Simulation summary

According to DFT (PBEsol), TaAu (Cmme) (at 20 GPa) has a lowest ω_opt(Γ) (< 0 if imaginary) of 60.56 cm^-1.

At the PET-OMat-S (machine-learned potential) level, Be2Mg3Se2Te3 (R3m) shows a lowest ω_opt(Γ) (< 0 if imaginary) of 28.15 cm^-1.

At the r2SCAN+D3(BJ) level, Hf₄Ta₄Se₃S (I4mm, no. 107) shows a lowest ω_opt(Γ) (< 0 if imaginary) of 56.89 cm^-1.

At the DFT-LDA level, the sodium lithium oxide NaLiO₂ (P6̄m2, no. 187) shows a lowest ω_opt(Γ) (< 0 if imaginary) of 163.9 cm^-1.

At the optB88-vdW level, the Ru-Pt compound RuPt (P4/mmm, no. 123) shows a lowest ω_opt(Γ) (< 0 if imaginary) of 150.0 cm^-1.

According to DFT (PBEsol), the V-Au compound VAu (Pmma, no. 51) (on the lattice of VPt) has a lowest ω_opt(Γ) (< 0 if imaginary) of 92.47 cm^-1.

At the BLYP level, the strontium gold phosphide Sr₂AuP (R3m, no. 160) shows a lowest ω_opt(Γ) (< 0 if imaginary) of 50.29 cm^-1.

At the MACE-MPA-0 (machine-learned potential) level, AgCNS (Pnnm) (-0.75% biaxial strain in the (001) plane) shows a lowest ω_opt(Γ) (< 0 if imaginary) of 19.60 cm^-1.

At the GFN1-xTB (tight binding) level, SiC (Cmmm, no. 65) shows a lowest ω_opt(Γ) (< 0 if imaginary) of 243.2 cm^-1.

At the r2SCAN meta-GGA level, the sodium silver zirconium selenide NaAg₃ZrSe₄ (P4̄3m, no. 215) (-1% biaxial strain in the (111) plane) shows a lowest ω_opt(Γ) (< 0 if imaginary) of 33.38 cm^-1, an orientationally averaged electronic relative permittivity εr,∞ of 5.255 and an isotropically averaged refractive index n(λ → ∞) of 2.292.

At the MACE-MPA-0 (machine-learned potential) level, LiHTe (P2₁/m, no. 11) (remark: doubtful: it relaxed to a cell whose proportions differ from the given one's by over 8%) shows a lowest ω_opt(Γ) (< 0 if imaginary) of -119.4 cm^-1.

At the DFT (PBEsol) level, the potassium lanthanum barium fluoride KLaBaF₆ (P6̄, no. 174) (on the lattice of KLaPbF6) shows a lowest ω_opt(Γ) (< 0 if imaginary) of 33.23 cm^-1.

According to optB88-vdW, the Zr-Zn-Al compound ZrZnAl₂ (P4/mmm, no. 123) has a lowest ω_opt(Γ) (< 0 if imaginary) of 137.4 cm^-1.

According to HSE06 hybrid DFT, the strontium titanium zirconium oxide Sr₃Ti₂ZrO₉ (P3̄m1, no. 164) has a lowest ω_opt(Γ) (< 0 if imaginary) of 41.38 cm^-1.

According to HSE06 hybrid DFT, the Ti-Ga-Al compound Ti₂GaAl (Fm3̄m, no. 225) has a lowest ω_opt(Γ) (< 0 if imaginary) of 201.3 cm^-1.

At the DFT (PBEsol) level, wurtz-stannite Ag₂ZnSiS₄ (-1% biaxial strain in the (001) plane) shows a lowest ω_opt(Γ) (< 0 if imaginary) of 36.04 cm^-1, an orientationally averaged electronic relative permittivity εr,∞ of 6.865 and an isotropically averaged refractive index n(λ → ∞) of 2.620.